monoclinic Fe₃O₁₄P₄Zn (space group P2₁/c, no. 14) was studied in r²SCAN+U, where its Zn 3d orbital occupancy per atom equals 10, its barycentre of the filled part of the Zn 3d band referenced to the valence band edge E_v equals -6.35 eV, its Fe 3d orbital occupancy per atom equals 6.2, its barycentre of the filled part of the Fe 3d band referenced to the valence band edge E_v equals -3.55 eV, its P 3p orbital occupancy per atom equals 1.0 and its barycentre of the filled part of the P 3p band referenced to the valence band edge E_v equals -6.96 eV.

monoclinic NpO₁₂Rb₂U₃ (space group C2/m, no. 12) was studied in r²SCAN+U, where its Np 6d orbital occupancy per atom equals 1.5, its barycentre of the filled part of the Np 6d band referenced to the valence band edge E_v equals -4.17 eV, its Np 5f orbital occupancy per atom equals 3.6, its barycentre of the filled part of the Np 5f band referenced to the valence band edge E_v equals -1.80 eV, its O 2p orbital occupancy per atom equals 4.5 and its barycentre of the filled part of the O 2p band referenced to the valence band edge E_v equals -3.06 eV.

Within r²SCAN+rVV10, In6SnBr8 (space group R-3) is found to have an In 5s orbital occupancy per atom of 1.9, a barycentre of the filled part of the In 5s band referenced to the valence band edge E_v of -2.61 eV, an In 5p orbital occupancy per atom of 0.9, a Sn 5s orbital occupancy per atom of 1.9, a barycentre of the filled part of the Sn 5s band referenced to the valence band edge E_v of -5.18 eV and a Sn 5p orbital occupancy per atom of 1.5.

U2Pd2In (space group P4/mbm) was studied in r2SCAN meta-GGA, where its U 6d orbital occupancy per atom equals 2.5, its mean energy of the filled uranium 6d states measured from the Fermi level equals -2.56 eV, its U 5f orbital occupancy per atom equals 3.0, its mean energy of the filled uranium 5f states measured from the Fermi level equals -0.52 eV, its Pd 4d orbital occupancy per atom equals 9.1 and its mean energy of the filled palladium 4d states measured from the Fermi level equals -3.80 eV.

Within r2SCAN meta-GGA, YBiO3 (space group R-3) is found to have an Y 4d orbital occupancy per atom of 1.2, a barycentre of the filled part of the Y 4d band referenced to the valence band edge E_v of -2.86 eV, a Bi 6s orbital occupancy per atom of 1.7, a barycentre of the filled part of the Bi 6s band referenced to the valence band edge E_v of -8.22 eV, a Bi 6p orbital occupancy per atom of 1.4 and a barycentre of the filled part of the Bi 6p band referenced to the valence band edge E_v of -3.63 eV.

Within r²SCAN+U, triclinic F₆InTl₂V (space group P1̄, no. 2) is found to have a Tl 6s orbital occupancy per atom of 1.8, a barycentre of the filled part of the Tl 6s band referenced to the valence band edge E_v of -3.99 eV, a Tl 6p orbital occupancy per atom of 0.5, a barycentre of the filled part of the Tl 6p band referenced to the valence band edge E_v of -4.46 eV, an In 5s orbital occupancy per atom of 1.7 and a barycentre of the filled part of the In 5s band referenced to the valence band edge E_v of -2.00 eV.

Within r2SCAN meta-GGA, KAuF6 (space group R-3m) is found to have a K 3p orbital occupancy per atom of 6.0, a barycentre of the filled part of the K 3p band referenced to the valence band edge E_v of -9.36 eV, an Au 5d orbital occupancy per atom of 7.9, a barycentre of the filled part of the Au 5d band referenced to the valence band edge E_v of -5.01 eV, a F 2p orbital occupancy per atom of 5.5 and a barycentre of the filled part of the F 2p band referenced to the valence band edge E_v of -2.02 eV.

Within r2SCAN meta-GGA, orthorhombic Ga₂HfSc (space group Amm2, no. 38) is found to have a Ga 4p orbital occupancy per atom of 2.5 and a mean energy of the filled gallium 4p states measured from the Fermi level of -2.45 eV.

Within r2SCAN meta-GGA, hexagonal FrGaGe (space group P6̄m2, no. 187) is found to have a Ge 4p orbital occupancy per atom of 3.1 and a mean energy of the filled germanium 4p states measured from the Fermi level of -2.31 eV.

hexagonal FeTe₂Ti₆ (space group P6̄2m, no. 189) was studied in r2SCAN meta-GGA, where its Ti 3d orbital occupancy per atom equals 3.1, its mean energy of the filled titanium 3d states measured from the Fermi level equals -1.55 eV, its Fe 3d orbital occupancy per atom equals 6.8, its mean energy of the filled iron 3d states measured from the Fermi level equals -2.24 eV, its Te 5s orbital occupancy per atom equals 1.6 and its mean energy of the filled tellurium 5s states measured from the Fermi level equals -13.37 eV.

Within r2SCAN meta-GGA, monoclinic Ce₂NaO₁₂P₃ (space group Cc, no. 9) is found to have an O 2p orbital occupancy per atom of 4.9 and a barycentre of the filled part of the O 2p band referenced to the valence band edge E_v of -2.59 eV.

AST zeolite SiO2 (space group Fm-3m) was studied in r2SCAN meta-GGA, where its Si 3p orbital occupancy per atom equals 0.9, its barycentre of the filled part of the Si 3p band referenced to the valence band edge E_v equals -4.70 eV, its O 2p orbital occupancy per atom equals 5.2 and its barycentre of the filled part of the O 2p band referenced to the valence band edge E_v equals -2.83 eV.

monoclinic GePt₃Sr₃ (space group C2/m, no. 12) was studied in r2SCAN meta-GGA, where its Pt 5d orbital occupancy per atom equals 9.3, its mean energy of the filled platinum 5d states measured from the Fermi level equals -2.99 eV, its Ge 4s orbital occupancy per atom equals 1.6, its mean energy of the filled germanium 4s states measured from the Fermi level equals -8.86 eV, its Ge 4p orbital occupancy per atom equals 3.1 and its mean energy of the filled germanium 4p states measured from the Fermi level equals -3.57 eV.

Within r2SCAN meta-GGA, triclinic Ca₉Ga₁₀Nb₂O₄₂Si₆ (space group P1, no. 1) is found to have a Ga 4s orbital occupancy per atom of 0.5, a barycentre of the filled part of the Ga 4s band referenced to the valence band edge E_v of -5.53 eV, a Ga 4p orbital occupancy per atom of 0.8, a barycentre of the filled part of the Ga 4p band referenced to the valence band edge E_v of -3.40 eV, a Nb 4d orbital occupancy per atom of 2.5 and a barycentre of the filled part of the Nb 4d band referenced to the valence band edge E_v of -3.41 eV.

Within r²SCAN+U, β-plutonium sesquioxide is found to have a Pu 6d orbital occupancy per atom of 1.2, a barycentre of the filled part of the Pu 6d band referenced to the valence band edge E_v of -4.59 eV, a Pu 5f orbital occupancy per atom of 5.2, a barycentre of the filled part of the Pu 5f band referenced to the valence band edge E_v of -0.78 eV, an O 2p orbital occupancy per atom of 4.7 and a barycentre of the filled part of the O 2p band referenced to the valence band edge E_v of -4.08 eV.

Within r²SCAN+rVV10, monoclinic GeS₃Sn (space group P2₁/c, no. 14) is found to have a Sn 5s orbital occupancy per atom of 1.9, a barycentre of the filled part of the Sn 5s band referenced to the valence band edge E_v of -5.20 eV, a Sn 5p orbital occupancy per atom of 1.6, a Ge 4s orbital occupancy per atom of 1.2, a barycentre of the filled part of the Ge 4s band referenced to the valence band edge E_v of -10.70 eV and a Ge 4p orbital occupancy per atom of 2.2.

monoclinic As₂Fr₄O₅ (space group Cm, no. 8) was studied in r²SCAN+rVV10, where its As 4s orbital occupancy per atom equals 1.2, its barycentre of the filled part of the As 4s band referenced to the valence band edge E_v equals -7.28 eV, its As 4p orbital occupancy per atom equals 1.9, its barycentre of the filled part of the As 4p band referenced to the valence band edge E_v equals -3.66 eV, its O 2p orbital occupancy per atom equals 5.1 and its barycentre of the filled part of the O 2p band referenced to the valence band edge E_v equals -2.48 eV.

Within r2SCAN meta-GGA, tetragonal Au₃La₂MgZn₄ (space group P4̄m2, no. 115) is found to have a La 5d orbital occupancy per atom of 2.5, a mean energy of the filled lanthanum 5d states measured from the Fermi level of -2.28 eV, a La 4f orbital occupancy per atom of 0.2, a mean energy of the filled lanthanum 4f states measured from the Fermi level of -1.78 eV, an Au 5d orbital occupancy per atom of 9.7 and a mean energy of the filled gold 5d states measured from the Fermi level of -5.00 eV.

Within r²SCAN+rVV10, Rb2NaPaSe4 (space group P2/m) is found to have a Rb 4p orbital occupancy per atom of 6.0, a barycentre of the filled part of the Rb 4p band referenced to the valence band edge E_v of -10.59 eV, a Pa 6d orbital occupancy per atom of 2.7, a Pa 5f orbital occupancy per atom of 1.7, a barycentre of the filled part of the Pa 5f band referenced to the valence band edge E_v of -0.94 eV and a Se 4p orbital occupancy per atom of 4.7.

hexagonal AsGeK (space group P6₃mc, no. 186) was studied in r²SCAN+rVV10, where its As 4s orbital occupancy per atom equals 1.6, its barycentre of the filled part of the As 4s band referenced to the valence band edge E_v equals -10.86 eV, its As 4p orbital occupancy per atom equals 3.7 and its barycentre of the filled part of the As 4p band referenced to the valence band edge E_v equals -3.06 eV.

Within r2SCAN meta-GGA, monoclinic calcium metaborate dihydrate (space group C2/c, no. 15) is found to have a H 1s orbital occupancy per atom of 0.4, a barycentre of the filled part of the H 1s band referenced to the valence band edge E_v of -5.93 eV, a B 2p orbital occupancy per atom of 1.1, a barycentre of the filled part of the B 2p band referenced to the valence band edge E_v of -5.20 eV, an O 2p orbital occupancy per atom of 5.0 and a barycentre of the filled part of the O 2p band referenced to the valence band edge E_v of -2.83 eV.

Within r²SCAN+rVV10, tetragonal GeHg₂Se₄ (space group I4̄, no. 82) is found to have a Hg 5d orbital occupancy per atom of 10, a barycentre of the filled part of the Hg 5d band referenced to the valence band edge E_v of -6.46 eV, a Ge 4s orbital occupancy per atom of 1.3, a barycentre of the filled part of the Ge 4s band referenced to the valence band edge E_v of -9.64 eV, a Ge 4p orbital occupancy per atom of 2.3 and a Se 4p orbital occupancy per atom of 4.6.

TiMo5 (space group Cmmm) was studied in r2SCAN meta-GGA, where its Ti 3d orbital occupancy per atom equals 2.8, its mean energy of the filled titanium 3d states measured from the Fermi level equals -1.60 eV, its Mo 4d orbital occupancy per atom equals 5.2 and its mean energy of the filled molybdenum 4d states measured from the Fermi level equals -2.51 eV.

Within r²SCAN+rVV10, Na3Sr2PaSe6 (space group C2/m) is found to have a Pa 6d orbital occupancy per atom of 2.8, a Pa 5f orbital occupancy per atom of 1.7, a barycentre of the filled part of the Pa 5f band referenced to the valence band edge E_v of -0.71 eV, a Se 4p orbital occupancy per atom of 5.0 and a barycentre of the filled part of the Se 4p band referenced to the valence band edge E_v of -1.20 eV.